[r2SCAN] PdAuSb2 (palladium gold antimonide) in No. 164: total spin moment per formula unit = 0.00 μB
[r²SCAN+rVV10] MnInSn2Te2 (manganese indium tin telluride) in No. 164: magnetic moment per formula unit = 0.00 μB
[HSE06] CaDy2S4 (calcium dysprosium sulfide) in No. 122 (remark: 4f moments left out): magnetic moment = 0.00 μB per formula unit
[r²SCAN+U] MnGa2O4 (manganese gallium oxide) in No. 74: total spin moment per formula unit = 0.00 μB
[r²SCAN+U] BiCr2WO8 in Cmmm: magnetic moment = 0.25 μB/formula unit
[r²SCAN+rVV10] Hg2CdSe3 (mercury cadmium selenide) in No. 44: magnetic moment = 0.00 μB per formula unit
[r²SCAN+rVV10] TaS5 in P21/m: total magnetic moment = 0.00 μB/formula unit
[r2SCAN] NdInOSe2 in No. 129 (remark: another spin order may be lower): magnetic moment = 3.0 μB per formula unit
[r2SCAN] thiospinel CuTi2S4 in Fd-3m: net magnetic moment = 0.75 μB/formula unit
[LDA] MnGaGe (manganese gallium germanide) in No. 129 (remark: other calculations of this phase find no net moment): net magnetic moment = 1.74 μB/formula unit
[r2SCAN] intermetallic Lu2YAl3 in No. 164: total magnetic moment = 0.00 μB/formula unit
[r2SCAN] Ruddlesden–Popper La4Co3O10 in No. 14: net magnetic moment per f.u. = 5.00 μ_B
[r²SCANh] Mg2TiC2 (magnesium titanium carbide) in No. 164: magnetic moment = 0.00 μB/formula unit
[r2SCAN] Fe2AgGe (iron silver germanide) in No. 139: magnetic moment = 0.00 μB/formula unit
[r2SCAN] Li2Er8H8S9 in R-3m (remark: 4f moments left out): magnetic moment per formula unit = 0.00 μB
[r²SCAN+rVV10] Na4CdP2 (sodium cadmium phosphide) in No. 166: magnetic moment = 0.00 μB per formula unit
[r2SCAN] NaCo3O6 (sodium cobalt oxide) in No. 63 (remark: the magnetic order is undecided): magnetic moment = 0.00 μB/formula unit
[r²SCAN+rVV10] SbAs3Se6 in No. 4: total spin moment per formula unit = 0.00 μB
[r2SCAN] CsMnNiF6 (cesium manganese nickel fluoride) in No. 74 (remark: other calculations of this phase find no net moment): net moment = 2.01 μB/formula unit
[r2SCAN] MgHgSiS4 in No. 82: net magnetic moment per f.u. = 0.00 μ_B
[r2SCAN] intermetallic MnCo4Al2Cd in No. 47 (remark: another spin order may be lower): net magnetic moment per f.u. = 6.35 μ_B
[r²SCAN+rVV10] intermetallic Pt2ZnAl in No. 139: net magnetic moment per f.u. = 0.00 μ_B
[r2SCAN] MgBeSiB5 in No. 14: total magnetic moment = 0.00 μB/formula unit
[r²SCAN+rVV10] intermetallic Dy3TiBi5 in No. 57 (remark: 4f moments left out): magnetic moment = 0.00 μB per formula unit